## cubic Ta-Ni compound TaNi [No. 221]
LDA results
unit cell volume (Z = 1): 27.34 Å³

## tetragonal La-Rh-Pb compound LaRhPb$_3$ [No. 107]
r2SCAN+rVV10+SOC results
volume of the conventional unit cell: 270.6 Å³
number of atoms in the cell: 10
volume per atom: 27.06 Å³

## CsAg2AuTe2 [C2/m]
r2SCAN+rVV10 results
cell volume (24 atoms): 712.3 Å³
volume per atom: 29.68 Å³

## monoclinic lanthanum iridium rhodium oxide (La$_6$IrRhO$_{14}$) [No. 12]
GGA-PBEsol results
remark: doubtful
cell volume V: 620.7 Å³
number of atoms in the cell: 44